V$_3$AgO$_8$ [P2$_1$/m] was studied in r2SCAN + SOC (remark: The undoped crystal's own electrons and holes change the coefficient by 10 μV/K or more up to 10¹⁸ per cm³ at 600 K and up to 10²⁰ at 900 K, and the second set's often at heavier doping and lower temperature too. Those values, of which some even have their sign reversed, hang on the gap, and on giving electrons and holes the same relaxation time. r2SCAN usually makes a gap too narrow. HSE06 gives these bands a gap of 2.04 eV; The holes are so heavy that they may hop rather than move in bands, which the calculation assumes), where its thermopower S (undoped, T = 600 K) equals -543 μV K⁻¹ and its thermopower S (undoped, T = 900 K) equals -423 μV K⁻¹. Within r2SCAN, Sn$_3$GeO$_8$ [Immm] is found to have a hole Fröhlich mass of 1.5 m_e and a m$_e$* (Fröhlich model) of 0.23 m_e. A neutral Zn vacancy in Mg3Y3IrZn2 [P31m] (27-atom cell, from the pure elements) was studied in r2SCAN, where its E$_{form}$ equals 1.0 eV. Within PBEsol, Al$_3$In$_3$P$_4$As$_2$ [P3m1] is found to have a ΔE$_f$ of -0.3 eV atom⁻¹. GaIn$_4$P$_4$As [Imm2] (lattice fixed to that of In$_4$GaP$_4$Sb) was studied in PET-MAD-S 1.6 (machine-learned potential), where its lowest zone-center optical phonon frequency (negative if imaginary) equals 51.26 1/cm. Within r2SCAN, averaged at 300 K, over all directions, K2SnSi3O9·H2O [P21/c] is found to have a direction-averaged hole mass of 13.06 m_e. Co$_2$La$_5$Ge [I4/mcm] was studied in r2SCAN (remark: metallic, and in good metals electrons carry most of the heat), where its Pugh's ductility index (B/G) equals 3.91, its longitudinal speed of sound equals 2.98 km/s, its v$_t$ equals 1.30 km/s, its average sound velocity equals 1.47 km/s, its characteristic Debye temperature Θ equals 147 K and its minimum lattice thermal conductivity κ$_{min}$ equals 0.35 W/(m K). Zr3N2S2 [R-3m] was studied in r2SCAN+D4, where its net magnetization equals 0.0 μ_B/atom. Within r2SCAN with HSE06 band edges, O$_{\mathrm{i}}$ in PtZnLa$_2$O$_6$ [P2$_1$/c] (in the growth environment that most promotes this defect) (remark: further charges may be stable) is found to have a defect formation energy at the valence band maximum (q = 0) of 2.81 eV, a defect formation energy at the valence band maximum (q = -1) of 5.24 eV and a defect formation energy at the valence band maximum (q = -2) of 7.20 eV. Ti3P-type La$_3$Ge(100) (outermost layer La, subsurface Ge) was studied in r2SCAN, where its La surface-atom displacement along the outward normal, referenced to the slab center equals -0.13 Å. Ca2LaMn4AmO12 [Pm] was studied in r2SCAN+U, where its magnitude of the spin contribution to the manganese magnetic moment in the presence of SOC equals 3.17 μB, its magnitude of the spin contribution to the americium magnetic moment in the presence of SOC equals 5.06 μB and its total spin magnetization with SOC equals 19.82 μB per formula unit. NpMnSr$_2$S$_6$ [P2$_1$/c] was studied in r2SCAN, where its Fermi-level DOS including spin-orbit effects equals 0.04 per eV per atom. V$_{\mathrm{N}}$ in GaSr$_3$N$_3$ [P6$_3$/m] was studied in r2SCAN with HSE06 band edges (remark: further charges may be stable), where its PL FWHM (300 K, electron capture, initial charge +2) equals 0.37 eV. Within r2SCAN, Ba2Zn2GeSi [P4mm] is found to have a ΔE$_f$ of -0.5 eV atom⁻¹. Nb$_4$TaBa$_2$O$_9$ [P4/mmm] was studied in r2SCAN, where its R at λ = 450 nm equals 23 %, its R at λ = 550 nm equals 37 %, its R at λ = 633 nm equals 31 % and its R at λ = 650 nm equals 31 %. Within ensemble Monte Carlo (on r2SCAN's valleys corrected by HSE06), In5AsSe6 [C2] (bands: hse06, direction: fastest, kelvin: 300, field: 20, length: 50) is found to have a transient electron drift velocity averaged over the initial 50 nm at 20 kV/cm of 1.07 10⁷ cm/s and a longitudinal electron mobility (∥ E, Monte Carlo) of 810 cm2/V·s. Within G0W0@r2SCAN (with r2SCAN's spin-orbit coupling added), wurtsalt ZrZnN$_2$ [P3m1] is found to have a smallest direct bandgap in single-shot GW (G₀W₀) with spin–orbit effects of 3.85 eV and a theoretical E$_g$,dir − E$_g$ (G0W0+SOC) of 0.70 eV. P on S's site in Tb2S3 [Pnma] (site 4c at 0.12 0.25 0.94) was studied in r2SCAN with HSE06 band edges, where its ZPL energy for hole capture by the -1 charge state equals 0.96 eV, its reorganisation energy λ for hole capture by a centre of charge -1 equals 0.35 eV, its average phonon energy ⟨ħω⟩ for hole trapping at a defect of charge -1 equals 26 meV, its HR factor S, lower limit (h⁺ capture, charge state -1) equals 13.7, its classical barrier for nonradiative hole capture in charge state -1 equals 0.27 eV and its peak emission energy E$_{em}$ for hole capture at charge -1 (if radiative) equals 0.61 eV. Sr(NO3)2 [Fdd2] was studied in r2SCAN, where its electron polaron coupling constant α equals 13.5, its hole Fröhlich parameter α$_h$ equals 18.6 and its averaged LO-phonon energy E$_{LO}$ equals 28 meV. Cl$_{\mathrm{O}}$ in beta-K2SO4-type dibarium silicate (4c site (0.19, 0.25, 0.43)) was studied in DD-RSH-CAM (remark: further charges may be stable), where its (+1/-1) charge transition level above the VBM equals 6.22 eV and its (+1/-1) charge transition level below the CBM equals 1.99 eV. Within r2SCAN, WSi$_2$P$_4$ [P6$_3$/mmc] is found to have a ΔE for the lowest-energy site swap of two unlike atoms of 6.27 eV. Cd on Ag's site in AgCd2AlTe4 [I-42m] was studied in r2SCAN+rVV10 with HSE06 band edges, where its (+1/0) charge transition level above the VBM equals 1.81 eV and its (+1/0) charge transition level below the CBM equals 0.02 eV. Al$_2$ZnSi$_2$ [P3] was studied in r2SCAN, where its net magnetization equals 0.0 μ_B/atom. Within r2SCAN, BeLi$_4$F$_6$ [P-1] is found to have a shear modulus of 17 GPa and a modulus of elasticity of 44 GPa.